Computed values

1. Y2C deposited on Ge(110): r2SCAN with HSE06 band edges (remark: this method failed its lab check) n-type SBH 0.54 eV, p-type SBH 0.12 eV
2. Os(0001)/CaWO4(112) interface: r2SCAN+rVV10 with HSE06 band edges n-type SBH 1.50 eV